DFT results

KScHBP2O9 (P-1) by DFT (r2SCAN) → depth of the self-trapped hole's level 3.34 eV, hole self-trapping energy 0.90 eV
Li13P4N10Br3 (Fm-3m) by DFT (r2SCAN) → depth of the self-trapped hole's level 1.55 eV, hole self-trapping energy 0.51 eV
AlS (R-3m) by r2SCAN+rVV10 → depth of the self-trapped hole's level 0.53 eV, hole self-trapping energy 0.05 eV